Calculated properties

PBE predicts that Ca2CdZnO4 [P4/mmm] has a unit cell volume of 105.0 Å³ and a number of formula units Z of 1.

PET-OMat-S (machine-learned potential) gives MnNa$_{2}$RbO$_{4}$ [I$\bar{4}$, tetragonal] a unit cell volume of 281.1 Å³ and a number of formula units Z of 2.

r²SCAN+D3(BJ) predicts that ZrCd$_{6}$O$_{8}$ [Fm$\bar{3}$m, cubic] has a unit cell volume of 819.7 Å³ and a number of formula units Z of 4.

SevenNet-l3i5 (machine-learned potential) predicts that rokühnite (H$_{4}$FeO$_{2}$Cl$_{2}$) has a unit cell volume of 238.7 Å³ and a number of atoms in the cell of 18.

r2SCAN gives FeCoP3S [P21] a unit cell volume (12 atoms) of 156.8 Å³.

LDA predicts that PbTiO3 [Amm2] has a unit cell volume of 119.8 Å³ and a number of formula units Z of 2.

r2SCAN predicts that NiYbH$_{3}$ [Pm$\bar{3}$m, cubic] has a unit cell volume of 42.40 Å³, a number of atoms in the cell of 5 and a volume per atom of 8.480 Å³.

PBEsol gives Ba2Pt2Au2BiAsP2 [P4mm] a unit cell volume (Z = 1) of 215.8 Å³.